r²SCAN gives NiIn<sub>2</sub>Te<sub>4</sub> [No. 164] a bulk modulus K of 20 GPa. r²SCAN gives Ba3SrGe2O8 [P-3m1] an energy above the convex hull of 36 meV/atom, an atomization energy per atom of 5.44 eV/atom and a density of 5.41 g cm⁻³. r²SCAN gives CaGeF<sub>6</sub> [No. 148] a rigidity modulus of 18.0 GPa, a Young modulus of 36.1 GPa, a Poisson's ratio of 0.00, a density of 3.28 g cm⁻³, a hydrostatic bulk modulus of 8.5 GPa and a universal anisotropy of 7.9. DD-RSH-CAM gives S-site C in cubic ZnS (remark: further charges may be stable) a (+4/+2) level relative to the valence band maximum of 0.42 eV, a (+4/+2) level's depth below the conduction band minimum of 3.67 eV, a (+2/+1) level relative to the valence band maximum of 0.81 eV, a (+2/+1) level's depth below the conduction band minimum of 3.28 eV, a (+1/0) level relative to the valence band maximum of 1.07 eV and a (+1/0) level's depth below the conduction band minimum of 3.01 eV. r²SCAN+rVV10 gives C<sub>4</sub>H<sub>12</sub>CuN<sub>2</sub>O<sub>4</sub> [No. 14] an occupation n_2p per C atom of 2.5, an occupied C 2p band center relative to the valence band maximum of -5.74 eV, an occupation n_2p per O atom of 4.7 and an occupied O 2p band center relative to the valence band maximum of -3.97 eV. r²SCAN+rVV10 predicts that Sn5S6 [C2/m] has a percent a-axis strain at 1% volumetric strain of 0.40, a relative change in lattice constant b (%) for a volume expansion of 1% of 0.20 and a relative change in cell parameter c (%) for a relative volume change of 1% of 0.34. r²SCAN predicts that rhombohedral Al₃K₂RbF₁₂ [R-3m, no. 166] has a mean Bader charge on rubidium atoms of 0.91 e, a mean Bader charge on potassium atoms of 0.93 e, a mean Bader charge on aluminum atoms of 2.64 e and a mean Bader charge on fluorine atoms of -0.89 e. r²SCAN gives a (211) slab of YCu<sub>7</sub>O<sub>12</sub> [No. 204] (remark: may be polar) a γ<sub>surf</sub> of 1.43 J m-2. PBEsol+DMFT gives La<sub>2</sub>PdCuSb<sub>2</sub>O<sub>2</sub> [No. 115] a max. long-lived d moment (PM state) of 0.020 μB, a largest instantaneous d-shell magnetic moment of 0.723 μB and a quasiparticle mass renormalisation of 1.010. AM05 predicts that MnRu<sub>4</sub>Pb<sub>3</sub> [No. 139] has a net magnetization of 0.00 μB per atom. PET-MAD-S 1.6 (machine-learned potential) predicts that Cs<sub>2</sub>Cd<sub>2</sub>BrCl<sub>5</sub> [No. 8] has a frequency of the lowest Γ-point optical mode (negative values denote imaginary frequencies) of 38.15 1/cm. r²SCAN gives ordered Ta<sub>0.125</sub>Nb<sub>0.875</sub> [No. 123] (remark: without LO-TO splitting) a highest-frequency Γ mode without LO–TO splitting of 214 1/cm. r²SCAN predicts that MgPtIn<sub>4</sub> [No. 63] has an ε<sub>1</sub> at 633 nm of -16 and an ε<sub>2</sub> at 633 nm of 32. r²SCAN gives Sc<sub>4</sub>Pt<sub>2</sub>ZnGa [No. 166] an occupation n_3d per Sc atom of 1.9, a Sc 3d-band center vs. E<sub>F</sub> (occupied states) of -2.43 eV, an occupation n_5d per Pt atom of 9.0, a Pt 5d-band center vs. E<sub>F</sub> (occupied states) of -3.84 eV, an occupation n_3d per Zn atom of 9.9 and a Zn 3d-band center vs. E<sub>F</sub> (occupied states) of -7.57 eV. r²SCAN gives Sr<sub>2</sub>InRuO<sub>6</sub> [No. 14] (T = 600 K) a phonon frequency at which cumulative κ<sub>lat</sub> reaches 50% of the total of 62 1/cm and a phonon frequency at which cumulative κ<sub>lat</sub> reaches 90% of the total of 259 1/cm. r²SCAN+rVV10 predicts that a-As-Te-Se (32 at.% Te and 25 at.% Se, balance As) (remark: a learned potential made the glass; this method failed its lab check; its conductivities tend to be low) has a κ<sub>AF</sub>(100 K) of 0.123 W m⁻¹ K⁻¹, a κ<sub>AF</sub>(150 K) of 0.128 W m⁻¹ K⁻¹, a κ<sub>AF</sub>(200 K) of 0.130 W m⁻¹ K⁻¹, a κ<sub>AF</sub>(250 K) of 0.131 W m⁻¹ K⁻¹, a κ<sub>AF</sub>(400 K) of 0.132 W m⁻¹ K⁻¹ and a κ<sub>AF</sub>(500 K) of 0.133 W m⁻¹ K⁻¹.